Computed values

Task: estimate the DFT-PBEsol result for Au₂BiCu₂Sn₃(112̄0) in P3m1, no. 156 (film 8.6 angstroms in thickness) (remark: doubtful).
Answer: near-Fermi-level density of states (DOS, window half-width ≈ 0.2 eV) 0.428 states/eV per atom

Task: estimate the DFT (r2SCAN) result for IrTi in Pm3̄m, no. 221 (at 4 GPa).
Answer: near-Fermi-level density of states (DOS, window half-width ≈ 0.2 eV) 1.675 states/eV per atom

Q: What does DFT (LDA) give for S₂Se₂TaW in P6̄m2, no. 187?
A: The near-Fermi-level density of states (DOS, window half-width ≈ 0.2 eV) is 0.469 states/eV per atom.

Task: estimate the r2SCAN+D3(BJ) result for SSiTe in R3̄m, no. 166 ((0001) plane strained biaxially by +1.5%, remaining dimensions unchanged).
Answer: near-Fermi-level density of states (DOS, window half-width ≈ 0.2 eV) 0.324 states/eV per atom, elastic strain energy 5.299 meV per atom and average in-plane stress (tensile positive) 2.457 GPa

Q: What does HISS give for GaIr₃Y₂ in R3̄m, no. 166?
A: The near-Fermi-level density of states (DOS, window half-width ≈ 0.2 eV) is 0.383 states/eV per atom.

Q: What does r2SCAN+SOC give for CaYZn₄ in Immm, no. 71?
A: The near-Fermi-level density of states (DOS, window half-width ≈ 0.2 eV) is 0.525 states/eV per atom.

Q: What does r2SCAN+rVV10 give for Al2In in Pmmn?
A: The near-Fermi-level density of states (DOS, window half-width ≈ 0.2 eV) is 0.431 states/eV per atom.

Q: What does DFT-PBEsol give for AsSeSm in P4/nmm, no. 129 ((001) biaxial strain, ε = -2.4%)?
A: The near-Fermi-level density of states (DOS, window half-width ≈ 0.2 eV) is 2.793 states/eV per atom, the spin polarization near E_F is 89.05 %, the maximum site-projected spin moment is 5.183 Bohr magnetons, the elastic strain energy is 13.35 meV per atom and the average in-plane stress (tensile positive) is -3.985 GPa.

Q: What does hybrid DFT (HSE06) give for AsPt₅Sc in P4/mmm, no. 123 (at the lattice parameters of YPt₅As)?
A: The near-Fermi-level density of states (DOS, window half-width ≈ 0.2 eV) is 0.151 states/eV per atom.

Task: estimate the DFT-PBEsol result for YZn₂Zr(110) in Fm3̄m, no. 225 (film 7.2 angstroms in thickness).
Answer: near-Fermi-level density of states (DOS, window half-width ≈ 0.2 eV) 1.086 states/eV per atom

Task: estimate the DFT-PBEsol result for NbSi₄Ti(110) in F222, no. 22 (film 6.2 angstroms in thickness).
Answer: near-Fermi-level density of states (DOS, window half-width ≈ 0.2 eV) 0.645 states/eV per atom

Q: What does DFT (LDA) give for CoFeSiTi in F4̄3m, no. 216 ((001) biaxial strain, ε = +1.5%)?
A: The near-Fermi-level density of states (DOS, window half-width ≈ 0.2 eV) is 0.696 states/eV per atom and the Fermi velocity averaged over the Fermi surface is 1.825 10⁵ m/s.

Q: What does DFT (r2SCAN) give for AgMgZn in P6̄m2, no. 187?
A: The near-Fermi-level density of states (DOS, window half-width ≈ 0.2 eV) is 0.264 states/eV per atom and the Fermi velocity averaged over the Fermi surface is 11.06 10⁵ m/s.

Task: estimate the hybrid DFT (HSE06) result for Au₂Ti in P4/nmm, no. 129.
Answer: near-Fermi-level density of states (DOS, window half-width ≈ 0.2 eV) 0.409 states/eV per atom

Q: What does LAK give for Se₃Ta₂ in P2₁/m, no. 11?
A: The near-Fermi-level density of states (DOS, window half-width ≈ 0.2 eV) is 0.380 states/eV per atom.

Task: estimate the WC result for NbRuSi in P6̄2m, no. 189 (at the lattice parameters of HfRuSi).
Answer: near-Fermi-level density of states (DOS, window half-width ≈ 0.2 eV) 0.982 states/eV per atom

Q: What does optB86b-vdW give for AgBiCu in I4mm, no. 107?
A: The near-Fermi-level density of states (DOS, window half-width ≈ 0.2 eV) is 0.289 states/eV per atom and the Fermi velocity averaged over the Fermi surface is 10.73 10⁵ m/s.

Task: estimate the hybrid DFT (HSE06) result for CuRh₂W(100) in I4/mmm, no. 139 (film 9.6 angstroms in thickness).
Answer: near-Fermi-level density of states (DOS, window half-width ≈ 0.2 eV) 0.591 states/eV per atom

Q: What does SG4 give for IrAl7 in Cmmm?
A: The near-Fermi-level density of states (DOS, window half-width ≈ 0.2 eV) is 0.327 states/eV per atom.

Task: estimate the rev-vdW-DF2 result for PtRh(101) in P4/nmm, no. 129 (film 10.2 angstroms in thickness) (remark: doubtful).
Answer: near-Fermi-level density of states (DOS, window half-width ≈ 0.2 eV) 1.758 states/eV per atom

Task: estimate the DFT (r2SCAN) result for AsSc₂ in P4/nmm, no. 129.
Answer: near-Fermi-level density of states (DOS, window half-width ≈ 0.2 eV) 0.756 states/eV per atom, Drude ħω_p (rms average over x, y and z) 3.059 eV, ħω_p,ab 3.632 eV, c-axis Drude plasma frequency 1.296 eV, bulk resistivity × MFP, directional mean 17.23 10⁻¹⁶ Ω m² and in-plane ρλ product 12.26 10⁻¹⁶ Ω m²

Task: estimate the PBEsol+SOC result for Ag₂Ti in Cmcm, no. 63 (remark: not the ground state).
Answer: near-Fermi-level density of states (DOS, window half-width ≈ 0.2 eV) 0.501 states/eV per atom, maximum site-projected spin moment 0.460 Bohr magnetons and largest absolute orbital contribution to an atom's magnetic moment 0.004 Bohr magnetons

Task: estimate the LDA (VWN) result for HfNi₂Si₂ in I4/mmm, no. 139.
Answer: near-Fermi-level density of states (DOS, window half-width ≈ 0.2 eV) 0.524 states/eV per atom

Q: What does GAM give for Ru₃W in Imm2, no. 44 (uniaxial strain ε = -1.5% along [001])?
A: The near-Fermi-level density of states (DOS, window half-width ≈ 0.2 eV) is 0.843 states/eV per atom and the Fermi velocity averaged over the Fermi surface is 4.359 10⁵ m/s.